First-principles data

We ran r2SCAN+rVV10 on Ba6 Bi3 Sb1 in P2_1/c and found that its unit cell volume is 982.6 Å³, its number of formula units Z is 2 and its volume per atom is 49.13 Å³.
We ran HSE06+D3 on Br4 C1 in Cmc2_1 and found that its unit cell volume (20 atoms) is 693.3 Å³.
When Ba2 Pt3 Zn6 in P-62m is calculated with r2SCAN, the unit-cell volume (Z = 1) is 230.5 Å³.
We ran r2SCAN on La2Sc2Sb2P in I4/mmm and found that its cell volume V (14 atoms) is 390.8 Å³ and its volume per atom is 27.91 Å³.
We ran revPBE on fcc In and found that its cell volume (4 atoms) is 115.2 Å³.
When W3TaS8 in P-6m2 is calculated with GFN1-xTB (tight binding), the unit cell volume (Z = 1) is 203.9 Å³.
When CsTeSe3 in P21/c is calculated with r2SCAN+rVV10, the cell volume V (Z = 4) is 671.6 Å³ and the volume per atom is 33.58 Å³.
When NiCr3(PO4)6 in P1 is calculated with r2SCAN+U, the conventional cell volume is 410.4 Å³, the number of atoms in the cell is 34 and the volume per atom is 12.07 Å³.
We ran PBEsol on In2CdGeSe4 in I-42m and found that its unit-cell volume is 406.7 Å³ and its number of formula units Z is 2.
When Ca1 La3 Pt2 Si2 in Cm is calculated with PET-MAD-S 1.6 (machine-learned potential), the unit cell volume is 808.9 Å³, the number of formula units Z is 4 and the volume per atom is 25.28 Å³.
We ran CHGNet 0.3.0 (machine-learned potential) on C1 Mg1 N2 in I-42d and found that its unit-cell volume (Z = 8) is 456.5 Å³ and its volume per atom is 14.27 Å³.
When Mn3 Te8 V1 in R-3m is calculated with r2SCAN+rVV10, the unit cell volume (hexagonal axes, Z = 3) is 968.8 Å³ and the volume per atom is 26.91 Å³.